Computed values

r2SCAN shifted to the HSE06 gap predicts that Cs3IrH6 (Fm-3m, #225) has an onset of direct absorption at 10 per μm of 4.99 eV, a direct absorption at 589 nm of 0.00 per μm and an efficiency of an ideal solar cell 0.5 μm thick by direct absorption of 0.0 %.

r2SCAN+rVV10 shifted to the HSE06 gap predicts that Fr2NaInBr6 (Fm-3m, #225) has an onset of direct absorption at 10 per μm of 4.45 eV, a direct absorption at 589 nm of 0.00 per μm and an efficiency of an ideal solar cell 0.5 μm thick by direct absorption of 1.5 %.

r2SCAN+rVV10 shifted to the HSE06 gap predicts that Rb2CuScCl6 (Fm-3m, #225) has an onset of direct absorption at 10 per μm of 4.42 eV, a direct absorption at 589 nm of 0.00 per μm and an efficiency of an ideal solar cell 0.5 μm thick by direct absorption of 0.4 %.

r2SCAN+rVV10 shifted to the HSE06 gap gives Fr2LaInBr6 (Fm-3m, #225) an onset of direct absorption at 10 per μm of 3.68 eV, a direct absorption at 589 nm of 0.00 per μm and an efficiency of an ideal solar cell 0.5 μm thick by direct absorption of 1.3 %.

r2SCAN shifted to the HSE06 gap gives Na4Ga3Ge3O12(BH4) (P-43n, #218) an onset of direct absorption at 10 per μm of 6.12 eV, a direct absorption at 589 nm of 0.00 per μm and an efficiency of an ideal solar cell 0.5 μm thick by direct absorption of 0.0 %.